Simulation summary

| compound | functional | remark | n-type SBH [eV] | p-type SBH [eV] |
|---|---|---|---|---|
| P4₂/mnm MoO₂(100) on top of P6₃mc AlN(101̄0), coincidence cell 2 | r²SCAN+rVV10 with HSE06 band edges | this method failed a lab check: a barrier's change between two metals on one substrate | 3.49 | 2.15 |